Simulation summary

| Crystal | Symmetry | System | Theory | Remark | Computed energy band gap [eV] |
|---|---|---|---|---|---|
| rhombohedral barium bismuth fluoride (BaBiF₆) | R-3m | at 4 GPa | DFT-r2SCAN | - | 0.00 |
| monoclinic Na₆AsPS₈ | Pm | +2% uniaxial strain along [001], other dimensions held | vdW-DF-cx | - | 2.24 |
| ErBi2O4Br | P4/mmm | - | DFT-HSE06 | 4f levels left out | 2.35 |
| cubic cesium silver neptunium bromide (Cs₄Ag₃NpBr₁₂) | Im-3m | - | r2SCAN+U | - | 0.00 |